DFT results

- AlInAu₂Se₄ in I4̄: r²SCAN+rVV10 reflectance (450 nm) 26 %, reflectance (550 nm) 31 %, reflectance (633 nm) 35 %, reflectance (650 nm) 34 %
- DyCoC₆N₆ in P6₃/mmc: r2SCAN bulk modulus 57 GPa
- RaLi₄Sb₂ in R3̄m, +0.5% (0001) biaxial strain: HSE06 strain normal to the (0001) plane -0.131 %
- PbTlI₃ in Cmcm, +3.6% biaxial strain in (001), no Poisson relaxation: r2SCAN (remark: doubtful) hole mass (harmonic mean over directions) 0.875 m_e
- SnFeYLa₂ in P4/mmm: r2SCAN field gradient Vzz (Fe) -7.21 ×10²¹ V/m², field gradient's asymmetry (Fe) 0.00, field gradient Vzz (Sn) 0.42 ×10²¹ V/m², field gradient's asymmetry (Sn) 0.00
- rhombohedral CuLaO₃, -1.5% biaxial strain in (101̄0), no Poisson relaxation: PBEsol lowest optical phonon at the zone centre (negative if imaginary) 70.99 cm⁻¹
- Sc2Ru5SiB2 in P4/mbm: r2SCAN elastic constant (C11) 384 GPa, elastic constant (C12) 188 GPa, elastic constant (C13) 150 GPa, elastic constant (C33) 421 GPa, elastic constant (C44) 110 GPa, elastic constant (C66) 119 GPa
- CeBa₂Li₂S₅ in C2/m: r2SCAN energy above hull 0.0 meV/atom, cohesive energy 4.69 eV/atom, density 3.96 g/cm³
- InCoS2 in R-3m: LDA elastic Debye temperature 275.5 K
- SrCrNiP2 in I-4m2: r2SCAN nearest neighbours (Cr–P) 2.30 Å, nearest neighbours (Ni–P) 2.30 Å, nearest neighbours (Sr–P) 3.22 Å
- NaLiZn2F6 in C2/c: r2SCAN energy above hull 84 meV/atom, cohesive energy 3.80 eV/atom, density 3.35 g/cm³
- InSmBa₃S₆ in R3̄c: r²SCAN+rVV10 bulk over shear modulus 1.76, longitudinal sound speed 4.42 km/s, transverse sound speed 2.51 km/s, mean sound speed 2.79 km/s, Debye temperature 278 K, minimum lattice thermal conductivity 0.59 W/(m K)
- palmierite-type Nb₂Ba₃O₈ in R3̄m: PBEsol lowest optical phonon at the zone centre (negative if imaginary) -60.17 cm⁻¹
- ZnCdMg₂O₄ in I4̄2m, Li atom occupying a Mg lattice site, in the growth regime where the defect forms most readily: r²SCAN with HSE06 band edges (remark: further charges may be stable) formation energy with Fermi level at valence band top (charge +1) 1.59 eV, formation energy with Fermi level at valence band top (charge 0) 1.48 eV, formation energy with Fermi level at valence band top (charge -1) 2.53 eV
- BiTeSe in C2/m, holes: HSE06 + SOC highest power factor over relaxation time (300 K) 20 ×10¹⁰ W/(m K² s), highest power factor over relaxation time (600 K) 48 ×10¹⁰ W/(m K² s), highest power factor over relaxation time (900 K) 70 ×10¹⁰ W/(m K² s)
- Rh₃Hf₅ in P4/mmm: r2SCAN magnetic moment 0.00 μB per atom
- CoCrZr in Amm2: r2SCAN magnetic moment 0.52 μB per atom
- PdCo in Pmma, -3% (001) biaxial strain: rMS-RPBEl density of states within about 0.2 eV of the Fermi level 0.631 states/eV per atom, mean Fermi velocity 4.060 10⁵ m/s, spin polarisation near the Fermi level -58.45 %, largest spin moment on one atom 2.057 μB; vs observed: unstrained PdCo (phase not stated): ordered moment 2 μB (for Co, neutron diffraction)
- AuRu₂Y₃ in P4/mmm: r²SCAN+rVV10 formation energy -0.56 eV per atom
- PtIr2Te6 in C2/m: r²SCAN+rVV10 colour CIELAB (L*) 76, colour CIELAB (a*) -1, colour CIELAB (b*) -4, colour CIELAB (C*) 4
- monoclinic HfO2 in P21/c, Mg on Hf's site next to interstitial F: HSE06 (remark: Mg_Hf–F_i(-1) can rearrange into a lower defect; Mg_Hf–F_i can rearrange into a lower defect) transition level above valence band (-1/-3) 2.16 eV, transition level below conduction band (-1/-3) 3.53 eV
- Ca2SbTaO6 in R-3, at 6 GPa: r2SCAN volume 13.1 Å³ per atom
- LuNi4Cu3O12 in Im-3: r2SCAN density of states within about 0.4 eV of the Fermi level 0.435 states/eV per atom
- Sn₃Pt₂MgBa₂ in Cm: r2SCAN (remark: metallic, and in good metals electrons carry most of the heat) bulk over shear modulus 2.00, longitudinal sound speed 3.35 km/s, transverse sound speed 1.84 km/s, mean sound speed 2.05 km/s, Debye temperature 203 K, minimum lattice thermal conductivity 0.43 W/(m K)